Calculated properties

crystal & space group & case & theory & remark & result \\
\hline
BaSrAg$_{2}$P$_{2}$ & P$\bar{3}$m1 & for T = 600 K & r2SCAN+rVV10 & - & frequency ω at which the normalized cumulative κ$_{L}$ reaches 50% 55 cm^-1; frequency ω at which the normalized cumulative κ$_{L}$ reaches 90% 112 cm^-1 \\
RbKAlF$_{5}$ & Pmmm & - & SevenNet-0 (machine-learned potential) & - & V/N 18.0 Å^3/atom \\
Rb$_{2}$PbW$_{3}$O$_{12}$ & R$\bar{3}$m & - & DFT-r2SCAN & - & average electron effective mass 2.40 m_0 \\
MgSc2SnO6 & R3 & holes & r2SCAN + spin-orbit coupling & - & peak thermoelectric power factor per relaxation time at 300 K 29 ×10¹⁰ W/(m K² s); peak thermoelectric power factor per relaxation time at 600 K 29 ×10¹⁰ W/(m K² s); peak thermoelectric power factor per relaxation time at 900 K 26 ×10¹⁰ W/(m K² s) \\
YCuSi & P6$_{3}$/mmc & Y 3d5/2 level & DFT-HSE06 & - & core-level binding energy referenced to the Fermi level 155.18 eV \\
SrPt$_{2}$InSi & P4/nmm & - & DFT-r2SCAN & - & Pt 5d PDOS per atom integrated over occupied states 9.1; occupied Pt 5d band center relative to the Fermi level -3.71 eV; In 5s PDOS per atom integrated over occupied states 1.2; occupied In 5s band center relative to the Fermi level -5.83 eV; In 5p PDOS per atom integrated over occupied states 2.2; occupied In 5p band center relative to the Fermi level -3.30 eV \\
Ga4Se3S & P63mc & - & r2SCAN + spin-orbit coupling & - & undoped electrical conductivity over relaxation time along the a axis at 900 K 0.00056 ×10¹⁸ per Ω m s \\
C15H18Cl2O & C2 & - & r2SCAN+rVV10 & - & energy above the ground-state hull 156 meV/atom; cohesive energy 4.67 eV atom⁻¹; mass density 1.38 g/cm^3 \\
BaAu$_{2}$InGe & P4/nmm & - & DFT-r2SCAN & - & real dielectric function ε$_{1}$(633 nm) -2.2; dielectric loss factor ε″ at 633 nm wavelength 19 \\
Y$_{2}$ScAuO & P4/mmm & - & DFT-r2SCAN & - & partial DOS of Y 4d states at E$_{F}$ per eV and Y atom 1.04; partial DOS of Sc 3d states at E$_{F}$ per eV and Sc atom 1.28; partial DOS of Au 5d states at E$_{F}$ per eV and Au atom 0.13; partial DOS of O 2p states at E$_{F}$ per eV and O atom 0.018 \\
MgPb4S5 & Immm & - & DFT-PBEsol & - & bulk modulus 61 GPa \\
La$_{3}$B$_{2}$N$_{3}$ & P2/m & - & DFT-r2SCAN & - & electric field gradient (EFG) V$_{zz}$ at boron nuclei -2.17 ×10²¹ V/m²; boron electric field gradient (EFG) asymmetry parameter 0.24; magnitude of e²qQ/h at the B site 2.13 MHz; max. NQR freq. (B) 1.08 MHz \\
Y$_{6}$AlSi$_{2}$ & Immm & - & DFT-r2SCAN & - & 44 component of the elastic stiffness tensor in Voigt notation 50.1 GPa; 55 component of the elastic stiffness tensor in Voigt notation 45.2 GPa; 66 component of the elastic stiffness tensor in Voigt notation 46.3 GPa \\
SrSc$_{2}$F$_{8}$ & C2/m & zirconium atom occupying a scandium lattice site ($\mathrm{Zr_{Sc}}$) & r2SCAN with HSE06 band edges & further charges may be stable & zero-phonon line for hole capture in charge state 0 6.86 eV; d$_{FC}$ (hole capture, initial charge state 0) 1.33 eV; mean energy of the phonons coupled to hole capture by a centre of charge 0 60 meV; lower bound on the HR factor for hole capture at charge 0 22.2; crossing-point barrier for nonradiative multiphonon hole capture by the center in charge state 0 5.77 eV; photoluminescence peak energy for radiative recombination of a valence-band hole with the defect in charge state 0 5.53 eV \\
Sc$_{2}$V$_{2}$O$_{7}$ & P$\bar{1}$ & - & r2SCAN+U & - & heat of formation -3.13 eV atom⁻¹ \\
AcSCl & F-43m & -0.5% biaxial strain in the (111) plane & PET-OMat-S (machine-learned potential) & - & min. optical phonon freq. at Γ (imag. as negative) 143.8 cm^-1 \\